Calculated properties

According to r2SCAN, platinum gallium silicide (Pt₃Ga₂Si₄) (space group Pmmn) has a magnetic moment of 0.00 μB/atom.